Simulation summary

- ZnPdRa in P4/nmm: r²SCAN magnetic moment 0.00 μB/formula unit
- Ta₂MgSrBa₂O₉ in P6₃/mmc: r²SCAN magnetic moment 0.00 μB/formula unit
- MnCoB2 in Amm2: r²SCAN magnetic moment 3.51 μB/formula unit
- CuVS3 in C2221: r²SCAN magnetic moment 0.00 μB/formula unit
- AuMn₂C in C2/m: HSE (remark: another spin order may be lower) magnetic moment 6.89 μB/formula unit
- Cu₆BaSi₂ in Cmcm: r²SCAN magnetic moment 0.00 μB/formula unit
- MnCaO₂ in P4₂/mmc: r²SCAN+U magnetic moment 0.00 μB/formula unit
- HfTi3Br10I2 in Cm: r²SCAN+D3(BJ) (remark: doubtful; another spin order may be lower) magnetic moment 2.00 μB/formula unit
- NbZrSi₂ in Pmn2₁: r²SCAN magnetic moment 0.00 μB/formula unit
- CoGeO₃ in Cmcm: HSE (remark: not the ground state) magnetic moment 3.0 μB/formula unit
- IrHg₂Na₃O₆ in C2/m: r²SCAN magnetic moment 0.00 μB/formula unit
- Ni₂Co₂GeSi₃ in Fmm2: LDA (remark: another spin order may be lower) magnetic moment 0.56 μB/formula unit
- GeMoO₄ in I4₁md: HSE (remark: the magnetic order is undecided) magnetic moment 2.00 μB/formula unit
- RuLa₂Ca in Pnma: r²SCAN magnetic moment 0.00 μB/formula unit
- Nb₂Te₂Se in C2/m: r²SCAN magnetic moment 0.00 μB/formula unit
- CdAgLuSe₃ in Imm2: r²SCAN+rVV10 magnetic moment 0.00 μB/formula unit